Simulation summary

We ran r2SCAN+U on Na3UI2Br6 in No. 12 and found that its net magnetic moment μ is 0.1 μ_B/atom.
We ran r2SCAN meta-GGA on HgBe7Te8 in No. 111 and found that its net magnetic moment μ is 0.0 μ_B/atom.
We ran r2SCAN+rVV10 on La2Sn2O5 in No. 115 and found that its net magnetic moment μ is 0.0 μ_B/atom.
We ran r2SCAN meta-GGA on FeGa8Sn7F40 in No. 5 (remark: the magnetic order is undecided) and found that its net magnetic moment μ is 0.1 μ_B/atom.